Simulation summary

Task: estimate the HSE result for CCu$_{7}$HfMo$_{3}$O$_{20}$ (P1).
Answer: conventional cell volume 436.2 Å³ and number of formula units Z 1

Q: What does r²SCAN give for Ir$_{3}$Zn (I4/mmm)?
A: The volume of the unit cell is 111.8 Å³ and the number of atoms in the cell is 8.

Task: estimate the GGA-PBEsol result for ordered Zr$_{0.5}$Ti$_{1.5}$Pd$_{2}$InSb (C2).
Answer: conventional cell volume 472.1 Å³, number of atoms in the cell 24 and volume per atom 19.67 Å³

Task: estimate the SevenNet-0 (machine-learned potential) result for ordered Mg$_{0.25}$Cd$_{0.75}$O (Cmmm).
Answer: cell volume V 204.2 Å³ and number of atoms in the cell 16

Task: estimate the r²SCAN result for Hf$_{3}$Pt$_{3}$Sb$_{4}$ (I$\bar{4}$3d).
Answer: cell volume V 831.2 Å³ and number of formula units Z 4

Task: estimate the r²SCAN result for ErNiSi (Pnma).
Answer: volume of the unit cell 197.0 Å³ and number of atoms in the cell 12

Q: What does vdW-DF2 give for stannite Cu2CdGeSe4 (I-42m)?
A: The unit cell volume is 423.2 Å³ and the number of atoms in the cell is 16.

Q: What does r²SCAN give for La4MgRh (F-43m)?
A: The conventional cell volume is 2987 Å³ and the number of formula units Z is 16.